First-principles data

According to TPSS, W2VMo in Fm-3m has a cell volume V of 242.5 Å³, a number of atoms in the cell of 16 and a volume per atom of 15.15 Å³.
At the rSCAN level, PdTe in F-43m shows a cell volume V (8 atoms) of 215.8 Å³.